Simulation summary

Within r²SCAN+rVV10, a-Hf-Lu-Si-O-N (cation ratio Hf:Lu:Si = 50:39:11, N/(N+O) = 0.13) (remark: a learned potential made the glass) is found to have a harmonic heat capacity (100 K) of 0.121 J/(g K), a harmonic heat capacity (150 K) of 0.174 J/(g K), a harmonic heat capacity (200 K) of 0.216 J/(g K), a harmonic heat capacity (250 K) of 0.248 J/(g K), a harmonic heat capacity (300 K) of 0.271 J/(g K) and a harmonic heat capacity (400 K) of 0.302 J/(g K).

Within DFT-r2SCAN, amorphous Ta71Ni18Ti11 (remark: a learned potential made the glass) is found to have a harmonic heat capacity (100 K) of 0.122 J/(g K), a harmonic heat capacity (150 K) of 0.146 J/(g K), a harmonic heat capacity (200 K) of 0.157 J/(g K), a harmonic heat capacity (250 K) of 0.162 J/(g K), a harmonic heat capacity (300 K) of 0.165 J/(g K) and a harmonic heat capacity (400 K) of 0.169 J/(g K).

a-Si-B-O-N (cation ratio Si:B = 58:42, N/(N+O) = 0.47) was studied in r²SCAN+rVV10 (remark: a learned potential made the glass), where its harmonic heat capacity (500 K) equals 1.06 J/(g K) and its harmonic heat capacity (600 K) equals 1.14 J/(g K).

amorphous indium tin gallium oxide (In0.39Sn0.39Ga0.22O1.695) was studied in r²SCAN+rVV10 (remark: a learned potential made the glass), where its harmonic heat capacity (100 K) equals 0.166 J/(g K), its harmonic heat capacity (150 K) equals 0.245 J/(g K), its harmonic heat capacity (200 K) equals 0.306 J/(g K), its harmonic heat capacity (250 K) equals 0.352 J/(g K), its harmonic heat capacity (300 K) equals 0.385 J/(g K) and its harmonic heat capacity (400 K) equals 0.428 J/(g K).

Within r²SCAN+rVV10, amorphous In44Ga30Zr26 oxide (remark: a learned potential made the glass) is found to have a harmonic heat capacity (500 K) of 0.487 J/(g K) and a harmonic heat capacity (600 K) of 0.502 J/(g K).

a-As–Te–Se (5 at.% As, 80 at.% Te and 15 at.% Se) was studied in r²SCAN+rVV10 (remark: a learned potential made the glass), where its harmonic heat capacity (500 K) equals 0.210 J/(g K) and its harmonic heat capacity (600 K) equals 0.211 J/(g K).

amorphous Ta59Al18Zr18Ba5 oxide was studied in r²SCAN+rVV10 (remark: a learned potential made the glass), where its harmonic heat capacity (500 K) equals 0.408 J/(g K) and its harmonic heat capacity (600 K) equals 0.423 J/(g K).

a-CaSiOx (Ca:Si = 50:50) was studied in r²SCAN+rVV10 (remark: a learned potential made the glass), where its harmonic heat capacity (100 K) equals 0.296 J/(g K), its harmonic heat capacity (150 K) equals 0.451 J/(g K), its harmonic heat capacity (200 K) equals 0.569 J/(g K), its harmonic heat capacity (250 K) equals 0.660 J/(g K), its harmonic heat capacity (300 K) equals 0.732 J/(g K) and its harmonic heat capacity (400 K) equals 0.835 J/(g K).